| Crystal | Symmetry | Method | Unit-cell volume (6 atoms) [Å³] |
|---|---|---|---|
| Pb₃SeTe₂ | P3̄m1, #164 | PET-OMAD-S (machine-learned potential) | 190.4 |